{"formula": "TlAsP2S6", "sg": "P21", "xc": "PET-MAD-S 1.6 (machine-learned potential)", "unit cell volume (20 atoms) [Å³]": 509.9}
{"formula": "MnF4", "sg": "Cmce", "xc": "r²SCAN+U+rVV10", "unit cell volume (20 atoms) [Å³]": 223.0}
{"formula": "ordered AsSbSe₁.₅Te₁.₅", "sg": "P1̄", "xc": "r²SCAN+D3(BJ)", "unit cell volume (10 atoms) [Å³]": 278.7, "volume per atom [Å³]": 27.87}
{"formula": "PbGa₂I₆", "sg": "R3", "xc": "r²SCAN+rVV10", "unit cell volume (hexagonal axes) [Å³]": 1092, "number of atoms in the cell": 27}